Simulation summary

formula  symmetry  theory  remark  result
ThPt3  P63/mmc  PBEsol  -  cell volume V (8 atoms) 146.6 Å³; volume per atom 18.33 Å³
Tl₂MnF₆  P4/nmm  HSE06  -  cell volume V (18 atoms) 316.4 Å³
GdMn4Al8  I4/mmm  PBE+U  -  cell volume V (Z = 2) 396.2 Å³; volume per atom 15.24 Å³
La₂AsBi  P4/mmm  r2SCAN  -  cell volume V (4 atoms) 133.6 Å³; volume per atom 33.39 Å³
Pd₃S  Cmcm  r²SCAN-L  -  cell volume V 258.6 Å³; number of atoms in the cell 16
IrAl₃  C2/m  PBE  -  cell volume V (Z = 2) 118.5 Å³
Ag₈Mg₃Ga₄WF₂₈  Pm  r2SCAN  -  cell volume V 572.4 Å³; number of atoms in the cell 44
MoNi5  P-62m  LDA  -  cell volume V (Z = 1) 64.79 Å³
Hf₂InC (hafnium indium carbide)  R3m  r²SCAN+rVV10  -  cell volume V (hexagonal axes, Z = 3) 209.2 Å³
Ti4TaFe  C2/m  r2SCAN  -  cell volume V 189.2 Å³; number of formula units Z 2
H₄MnO₂Cl₂  C2/m  PBEsol  not the ground state  cell volume V (Z = 2) 230.9 Å³
LaGaOTe₂  Pca2₁  HSE06  -  cell volume V (Z = 4) 507.3 Å³
rhombohedral antimony triiodide  -  PBE+D3(BJ)  -  cell volume V (hexagonal axes) 967.4 Å³; number of atoms in the cell 24
LaB₄C₂  P4/mmm  SevenNet-0 (machine-learned potential)  -  cell volume V 67.99 Å³; number of formula units Z 1; volume per atom 9.713 Å³
C₄H₈BF₄N₅  P1̄  r²SCAN+rVV10  -  cell volume V 402.2 Å³; number of atoms in the cell 44
Co₃Se₄O₁₀Cl₂  C2/m  r²SCAN+U  -  cell volume V (38 atoms) 570.4 Å³
LaSc₄Ga₅  P4/mmm  BEEF-vdW  -  cell volume V 204.8 Å³; number of formula units Z 1; volume per atom 20.48 Å³
GeP₄S₇  P3̄m1  vdW-DF3-opt1  -  cell volume V 217.3 Å³; number of atoms in the cell 12
In₃Ga₅N₈  Pm  GFN1-xTB (tight binding)  -  cell volume V (16 atoms) 229.7 Å³; volume per atom 14.36 Å³
BeHg₂Zn₂Te₅  R3m  PBE  -  cell volume V (hexagonal axes) 930.3 Å³; number of formula units Z 3
Mn₅FeCo₄  P4/mmm  SOGGA  -  cell volume V 109.2 Å³; number of atoms in the cell 10
K₂CoSe₂  Ibam  r2SCAN  -  cell volume V 577.4 Å³; number of formula units Z 4
Co₂CuAl  Fm3̄m  r2SCAN  -  cell volume V (Z = 4) 181.5 Å³
ZnCd3O4  Pmmm  HSE06  -  cell volume V 98.06 Å³; number of formula units Z 1; volume per atom 12.26 Å³